With r2SCAN, we obtain for rhombohedral Sr₂PtLi (space group R3m, no. 160) a formation enthalpy of -0.53 eV/atom.

Calculations on monoclinic KUGeO₅ (space group C2/c, no. 15) with r2SCAN+U yield a 4s-projected electron count per Ge site in the occupied bands of 0.6, a centroid of the occupied Ge 4s PDOS (E_VBM = 0) of -7.77 eV, a 4p-projected electron count per Ge site in the occupied bands of 0.9, a centroid of the occupied Ge 4p PDOS (E_VBM = 0) of -4.50 eV, a 2p-projected electron count per O site in the occupied bands of 4.8 and a centroid of the occupied O 2p PDOS (E_VBM = 0) of -2.81 eV.

Calculations on monoclinic Sc₆Ge₂Se₃S (space group C2/m, no. 12) with r2SCAN yield a resistivity–mean free path product along the worst axis of 27.2 ×10⁻¹⁶ Ω m².

Calculations on triclinic C₈H₈CaO₈ (space group P-1, no. 2) with r2SCAN+rVV10 yield an effective electron mass at 12° to the a direction of 1.4 m_e, an electron effective mass at 12° from the b axis of 2.4 m_e and an electron effective mass m_e* at 17° from the (001) normal of 3.3 m_e.